Computed values

When tetragonal phosphorus(V) oxide (P$_2$O$_5$) (space group P4$_1$2$_1$2) is calculated with r²SCAN shifted to the HSE06 gap, the static refractive index n(0) is 1.67, the optical dielectric constant is 2.80, the index of refraction n for 589 nm light is 1.69, the optical birefringence (λ → ∞) is 0.003, the Δn(589 nm) is 0.002 and the ν$_d$ is 92. Measurements on P2O5 (orthorhombic (metastable), Fdd2) find a size of the birefringence of 0.044. Measurements on P2O5 (phase not stated) find a refractive index of 1.6.

When Ba2Co2PaO6 (space group R-3m) is calculated with r²SCAN+U shifted to the HSE06 gap, the static refractive index n(0) is 2.08, the optical dielectric constant is 4.31, the index of refraction n for 589 nm light is 2.16, the optical birefringence (λ → ∞) is 0.143, the Δn(589 nm) is 0.197 and the ν$_d$ is 15.

When monoclinic SrFe$_3$(P$_2$O$_7$)$_2$ (space group P2$_1$/c) is calculated with r²SCAN+U shifted to the HSE06 gap, the static refractive index n(0) is 1.70, the optical dielectric constant is 2.90, the index of refraction n for 589 nm light is 1.72, the optical birefringence (λ → ∞) is 0.016, the Δn(589 nm) is 0.016 and the ν$_d$ is 59.

We ran r²SCAN+rVV10 shifted to the HSE06 gap on lorándite TlAsS$_2$ and found that its static refractive index n(0) is 2.81, its optical dielectric constant is 7.91, its index of refraction n for 589 nm light is 3.19, its optical birefringence (λ → ∞) is 0.208, its Δn(589 nm) is 0.279 and its photon energy at which the direct absorption coefficient reaches 1 μm⁻¹ is 2.39 eV.

When Sc2SiO5 (space group I41/amd) is calculated with r²SCAN shifted to the HSE06 gap, the static refractive index n(0) is 1.80, the optical dielectric constant is 3.24, the index of refraction n for 589 nm light is 1.83, the optical birefringence (λ → ∞) is 0.058, the Δn(589 nm) is 0.060 and the ν$_d$ is 44. In the lab, Sc2SiO5 (monoclinic C2/c) shows a refractive index of 1.86 (single crystal, greatest principal value).

We ran r²SCAN shifted to the HSE06 gap on NiCr2S4 (space group C2/m) and found that its static refractive index n(0) is 3.41, its optical dielectric constant is 11.6, its index of refraction n for 589 nm light is 3.88, its optical birefringence (λ → ∞) is 0.238, its Δn(589 nm) is 0.698 and its photon energy at which the direct absorption coefficient reaches 1 μm⁻¹ is 1.65 eV.

We ran r²SCAN+rVV10 shifted to the HSE06 gap on AuSb2Xe2F12 (space group P-1) and found that its static refractive index n(0) is 1.65, its optical dielectric constant is 2.73, its index of refraction n for 589 nm light is 1.74, its optical birefringence (λ → ∞) is 0.265, its Δn(589 nm) is 0.343 and its photon energy at which the direct absorption coefficient reaches 1 μm⁻¹ is 2.16 eV.

We ran r²SCAN shifted to the HSE06 gap on orthorhombic bismuth titanate (Bi$_4$Ti$_3$O$_{12}$) (space group Aea2) and found that its static refractive index n(0) is 2.38, its optical dielectric constant is 5.67, its index of refraction n for 589 nm light is 2.47, its optical birefringence (λ → ∞) is 0.062, its Δn(589 nm) is 0.075 and its ν$_d$ is 22. As measured, Bi4Ti3O12 (phase not stated) has a refractive index of 2.6725 (at 589 nm).

We ran r²SCAN+rVV10 shifted to the HSE06 gap on monoclinic magnesium bromide chloride (MgBrCl) (space group C2/m) and found that its static refractive index n(0) is 1.78, its optical dielectric constant is 3.16, its index of refraction n for 589 nm light is 1.80, its optical birefringence (λ → ∞) is 0.024, its Δn(589 nm) is 0.026 and its ν$_d$ is 43.

When triclinic C$_{14}$H$_{14}$CuN$_2$O$_6$ (space group P$\bar{1}$) is calculated with r²SCAN+rVV10 shifted to the HSE06 gap, the static refractive index n(0) is 1.63, the optical dielectric constant is 2.66, the index of refraction n for 589 nm light is 1.65, the optical birefringence (λ → ∞) is 0.098, the Δn(589 nm) is 0.101 and the ν$_d$ is 38.

When Cu2InAlTe4 (space group I-42m) is calculated with r²SCAN+rVV10 shifted to the HSE06 gap, the static refractive index n(0) is 3.01, the optical dielectric constant is 9.04, the index of refraction n for 589 nm light is 3.47, the optical birefringence (λ → ∞) is 0.077, the Δn(589 nm) is 0.095 and the photon energy at which the direct absorption coefficient reaches 1 μm⁻¹ is 1.25 eV.

We ran r²SCAN shifted to the HSE06 gap on rhombohedral Na$_3$PSe$_3$S (space group R3c) and found that its static refractive index n(0) is 2.17, its optical dielectric constant is 4.72, its index of refraction n for 589 nm light is 2.28, its optical birefringence (λ → ∞) is 0.053, its Δn(589 nm) is 0.070 and its photon energy at which the direct absorption coefficient reaches 1 μm⁻¹ is 3.44 eV.

When orthorhombic MgI$_2$·8H$_2$O (space group Cmce) is calculated with r²SCAN+rVV10 shifted to the HSE06 gap, the static refractive index n(0) is 1.61, the optical dielectric constant is 2.60, the index of refraction n for 589 nm light is 1.64, the optical birefringence (λ → ∞) is 0.038, the Δn(589 nm) is 0.038 and the ν$_d$ is 34.

When trigonal InGaUCl$_6$ (space group P$\bar{3}$1c) is calculated with r²SCAN+U shifted to the HSE06 gap, the static refractive index n(0) is 1.85, the optical dielectric constant is 3.41, the index of refraction n for 589 nm light is 1.91, the optical birefringence (λ → ∞) is 0.053, the Δn(589 nm) is 0.061 and the photon energy at which the direct absorption coefficient reaches 1 μm⁻¹ is 2.98 eV.

We ran r²SCAN shifted to the HSE06 gap on Rb5NbO4F2 (space group Amm2) and found that its static refractive index n(0) is 1.59, its optical dielectric constant is 2.54, its index of refraction n for 589 nm light is 1.61, its optical birefringence (λ → ∞) is 0.001, its Δn(589 nm) is 0.001 and its ν$_d$ is 47.

When rhombohedral KLiSr$_2$Cl$_6$ (space group R3) is calculated with r²SCAN+rVV10 shifted to the HSE06 gap, the static refractive index n(0) is 1.62, the optical dielectric constant is 2.61, the index of refraction n for 589 nm light is 1.63, the optical birefringence (λ → ∞) is 0.009, the Δn(589 nm) is 0.009 and the ν$_d$ is 48.

When rhombohedral KTl(BH$_4$)$_2$ (space group R$\bar{3}$m) is calculated with r²SCAN shifted to the HSE06 gap + spin-orbit coupling, the static refractive index n(0) is 1.72, the optical dielectric constant is 2.96, the index of refraction n for 589 nm light is 1.76, the optical birefringence (λ → ∞) is 0.004, the Δn(589 nm) is 0.003 and the ν$_d$ is 29.

When C10H20O2 (space group P21) is calculated with r²SCAN+rVV10 shifted to the HSE06 gap, the static refractive index n(0) is 1.58, the optical dielectric constant is 2.49, the index of refraction n for 589 nm light is 1.59, the optical birefringence (λ → ∞) is 0.014, the Δn(589 nm) is 0.014 and the ν$_d$ is 71.

When monoclinic CsBaSiO$_3$(OH) (space group P2$_1$) is calculated with r²SCAN shifted to the HSE06 gap, the static refractive index n(0) is 1.64, the optical dielectric constant is 2.70, the index of refraction n for 589 nm light is 1.66, the optical birefringence (λ → ∞) is 0.017, the Δn(589 nm) is 0.018 and the ν$_d$ is 55.

We ran r²SCAN shifted to the HSE06 gap on cubic Ra$_2$PbHfO$_6$ (space group Fm$\bar{3}$m) and found that its static refractive index n(0) is 2.11, its optical dielectric constant is 4.46, its index of refraction n for 589 nm light is 2.17, its ν$_d$ is 23, its photon energy at which the direct absorption coefficient reaches 1 μm⁻¹ is 3.76 eV and its calculated blueshift of the absorption onset from the bandgap is 0.29 eV.

We ran r²SCAN shifted to the HSE06 gap on AgCrHfS4 (space group Cm) and found that its static refractive index n(0) is 2.90, its optical dielectric constant is 8.42, its index of refraction n for 589 nm light is 3.49, its optical birefringence (λ → ∞) is 0.193, its Δn(589 nm) is 0.422 and its photon energy at which the direct absorption coefficient reaches 1 μm⁻¹ is 1.93 eV.

We ran r²SCAN shifted to the HSE06 gap on monoclinic Pu$_2$Br$_2$F$_3$ (space group C2/m) and found that its static refractive index n(0) is 2.18, its optical dielectric constant is 4.74, its index of refraction n for 589 nm light is 2.16, its optical birefringence (λ → ∞) is 0.602, its Δn(589 nm) is 0.650 and its photon energy at which the direct absorption coefficient reaches 1 μm⁻¹ is 1.61 eV.

We ran r²SCAN shifted to the HSE06 gap on trigonal potassium hexafluororhenate(IV) (K$_2$ReF$_6$) (space group P$\bar{3}$m1) and found that its static refractive index n(0) is 1.52, its optical dielectric constant is 2.33, its index of refraction n for 589 nm light is 1.54, its optical birefringence (λ → ∞) is 0.026, its Δn(589 nm) is 0.028 and its ν$_d$ is 70.

When triclinic C$_{13}$H$_{15}$ClO (space group P$\bar{1}$) is calculated with r²SCAN+rVV10 shifted to the HSE06 gap, the static refractive index n(0) is 1.79, the optical dielectric constant is 3.21, the index of refraction n for 589 nm light is 1.87, the optical birefringence (λ → ∞) is 0.497, the Δn(589 nm) is 0.641 and the photon energy at which the direct absorption coefficient reaches 1 μm⁻¹ is 3.52 eV.

We ran r²SCAN shifted to the HSE06 gap on monoclinic K$_3$PuO$_4$(OH)$_2$·2H$_2$O (space group P2$_1$/c) and found that its static refractive index n(0) is 1.72, its optical dielectric constant is 2.96, its index of refraction n for 589 nm light is 1.75, its optical birefringence (λ → ∞) is 0.173, its Δn(589 nm) is 0.193 and its ν$_d$ is 27.

We ran r²SCAN+rVV10 shifted to the HSE06 gap on triclinic C$_{24}$H$_{16}$Cl$_4$Cu$_2$FeN$_8$ (space group P$\bar{1}$) and found that its static refractive index n(0) is 1.89, its optical dielectric constant is 3.58, its index of refraction n for 589 nm light is 1.97, its optical birefringence (λ → ∞) is 0.308, its Δn(589 nm) is 0.339 and its ν$_d$ is 15.

When rhombohedral CsK$_2$LaBr$_6$ (space group R3) is calculated with r²SCAN+rVV10 shifted to the HSE06 gap, the static refractive index n(0) is 1.63, the optical dielectric constant is 2.67, the index of refraction n for 589 nm light is 1.66, the optical birefringence (λ → ∞) is 0.001, the Δn(589 nm) is 0.001 and the ν$_d$ is 37.

We ran r²SCAN+rVV10 shifted to the HSE06 gap on tetragonal RbPuSe$_4$ (space group P4/nbm) and found that its static refractive index n(0) is 2.59, its optical dielectric constant is 6.70, its index of refraction n for 589 nm light is 2.60, its optical birefringence (λ → ∞) is 0.582, its Δn(589 nm) is 0.513 and its photon energy at which the direct absorption coefficient reaches 1 μm⁻¹ is 1.83 eV.

When monoclinic FeGeF$_4$ (space group C2/c) is calculated with r²SCAN+U+rVV10 shifted to the HSE06 gap, the static refractive index n(0) is 1.73, the optical dielectric constant is 2.98, the index of refraction n for 589 nm light is 1.77, the optical birefringence (λ → ∞) is 0.110, the Δn(589 nm) is 0.140 and the ν$_d$ is 21.

We ran r²SCAN+rVV10 shifted to the HSE06 gap on monoclinic Ca$_4$NBr$_5$ (space group C2/m) and found that its static refractive index n(0) is 1.91, its optical dielectric constant is 3.66, its index of refraction n for 589 nm light is 1.97, its optical birefringence (λ → ∞) is 0.008, its Δn(589 nm) is 0.013 and its ν$_d$ is 23.

When tetragonal Cs$_4$OBr$_2$ (space group I4/mmm) is calculated with r²SCAN+rVV10 shifted to the HSE06 gap, the static refractive index n(0) is 1.67, the optical dielectric constant is 2.78, the index of refraction n for 589 nm light is 1.70, the optical birefringence (λ → ∞) is 0.053, the Δn(589 nm) is 0.076 and the photon energy at which the direct absorption coefficient reaches 1 μm⁻¹ is 3.56 eV.

We ran r²SCAN+rVV10 shifted to the HSE06 gap on monoclinic CsMnS$_2$ (space group C2/m) and found that its static refractive index n(0) is 2.24, its optical dielectric constant is 5.03, its index of refraction n for 589 nm light is 2.24, its optical birefringence (λ → ∞) is 0.425, its Δn(589 nm) is 0.286 and its photon energy at which the direct absorption coefficient reaches 1 μm⁻¹ is 1.51 eV.